Computed values

Task: estimate the r2SCAN meta-GGA result for SrMgIn$_{2}$O$_{5}$ (space group Pnma, #62).
Answer: cell volume 446.8 Å³ and number of formula units Z 4

Q: What does r2SCAN meta-GGA give for Hf$_{2}$NbIn (space group P4/mmm, #123)?
A: The unit cell volume (Z = 1) is 83.28 Å³.

Task: estimate the r2SCAN meta-GGA result for Ir$_{2}$Ga$_{5}$ (space group C2/c, #15).
Answer: conventional cell volume 453.6 Å³, number of atoms in the cell 28 and volume per atom 16.20 Å³

Task: estimate the GFN1-xTB (tight binding) result for CGeSi4 (space group Imm2).
Answer: unit cell volume 217.1 Å³, number of atoms in the cell 12 and volume per atom 18.09 Å³

Q: What does r2SCAN-L give for Na$_{3}$BiS$_{4}$ (space group I-43m, #217)?
A: The unit cell volume is 369.8 Å³, the number of formula units Z is 2 and the volume per atom is 23.11 Å³.

Task: estimate the DFT-LDA result for zinc-blende MgSe (space group F-43m, #216).
Answer: cell volume (8 atoms) 202.2 Å³

Q: What does DFT-LDA give for ZrTaCN (space group P4/mmm, #123)?
A: The volume of the unit cell (4 atoms) is 44.39 Å³.

Task: estimate the PET-OMat-S (machine-learned potential) result for Ti$_{2}$TaSn (space group Cmcm, #63).
Answer: cell volume V (Z = 4) 289.6 Å³